First-principles data

According to vdW-DF3-opt1, Y(Ti) in baddeleyite-type O2Ti [P21/c] (1 in 8) (remark: doubtful: it includes the strain energy of another functional's geometry) has a ΔE_sub of 1.56 eV.
At the rev-vdW-DF2 level, Au(Ag) in Ag2HgSe2 [P-1] (1 in 14) (remark: doubtful: it includes the strain energy of another functional's geometry) shows a ΔE_sub of 0.06 eV.
According to HSE06, Al substituting for Si (site 10 of 10) in Sn2Si5 [P1] (1 in 20) has a ΔE_sub of 0.33 eV.
According to MACE-MPA-0 (machine-learned potential), N(O) (next to 4 Eu) in pyrochlore Eu2O7Sn2 (1 in 28) has a ΔE_sub of 4.63 eV.
According to rVV10, Bi(Se) (site 2 of 2) in MoSeTe [Imm2] (1 in 8) has a ΔE_sub of 1.97 eV.
At the HSE06 level, Cl(P) in PV3 [Pm-3n] (1 in 8) shows a ΔE_sub of 4.57 eV.
At the r2SCAN+rVV10 level, Te(As) in AsMgNi2O6 [R3] (1 in 4) shows a ΔE_sub of 0.69 eV.
According to r²SCAN, Ni(Cu) (next to 6 Cu and 6 Ti) in Al2CuTi [R-3m] (1 in 8) has a ΔE_sub of -0.46 eV.